Within PBEsol+DMFT at 600 K with a fixed double counting, the scandium titanium iron germanide ScTiFe3Ge (P63mc, #186) (double counting: fixed, kelvin: 600) is found to have a magnetic ions' share of the states at the poorer edge of the gap by DMFT, taken as 0 if there is no gap or a wide band sets it of 0.0 %.

In the lab, GaN (P63mc) shows an electron mobility of 1300 cm²/(V s) (hexagonal), an electron mobility of 1000 cm²/(V s) (bulk), an electron mobility of 1000 cm²/(V s) (wurtzite) and a hole mobility of 30 cm²/(V s) (wurtzite, highest value). Within PBEsol on HSE06 bands+SOC, wurtzite GaN (P63mc, #186) is found to have an electron mobility at 300 K (mean over directions) of 1620 cm²/(V s), an electron mobility at 300 K (in the basal plane) of 1679 cm²/(V s), an electron mobility at 300 K (along c) of 1502 cm²/(V s), an electron mobility at 300 K (in the strained plane, on average) of 1590 cm²/(V s), an electron mobility at 300 K (normal to the strained plane) of 1679 cm²/(V s) and a hole mobility at 300 K (mean over directions) of 59.57 cm²/(V s).